Computed values

[r2SCAN] HfFe4Si2 (Pnnm): EFG Vzz (Hf) = 10.5 ×10²¹ V/m², EFG asymmetry parameter η at the Hf site = 0.66, abs(CQ) for Hf = 857 MHz, frequency of the uppermost Hf NQR line = 175 MHz, EFG Vzz (Si) = 2.12 ×10²¹ V/m², EFG asymmetry parameter η at the Si site = 0.20
[r2SCAN] Ru6WTi5 (Immm): EFG Vzz (W) = 1.80 ×10²¹ V/m², EFG asymmetry parameter η at the W site = 0.91
[r2SCAN] ZnRh3Y2Si4 (P-4m2): EFG Vzz (Y) = 4.11 ×10²¹ V/m², EFG asymmetry parameter η at the Y site = 0.38, EFG Vzz (Zn) = -0.13 ×10²¹ V/m², EFG asymmetry parameter η at the Zn site = 0.00, abs(CQ) for Zn = 0.397 MHz, frequency of the uppermost Zn NQR line = 0.119 MHz
[r2SCAN] Rh2Se3 (Pbcn): EFG Vzz (Rh) = -1.85 ×10²¹ V/m², EFG asymmetry parameter η at the Rh site = 0.89